First-principles data

At the r2SCAN meta-GGA level, Sn<sub>3</sub>Cd<sub>5</sub>Ge<sub>2</sub>N<sub>10</sub> (space group Pna2<sub>1</sub>) shows a cell volume V of 1166 Å³, a number of formula units Z of 4 and a volume per atom of 14.57 Å³.
At the PET-MAD-S 1.6 (machine-learned potential) level, Ga<sub>6</sub>InP<sub>5</sub>As<sub>2</sub> (space group R3m) shows a cell volume (hexagonal axes, 42 atoms) of 910.9 Å³.
According to r²SCAN+rVV10, ZnHg<sub>3</sub>PbS<sub>5</sub> (space group R3m) has a volume of the unit cell (hexagonal axes) of 772.5 Å³, a number of atoms in the cell of 30 and a volume per atom of 25.75 Å³.
According to r2SCAN meta-GGA, rock salt burnt lime (space group Fm-3m) has a cell volume V (Z = 4) of 110.2 Å³ and a volume per atom of 13.78 Å³.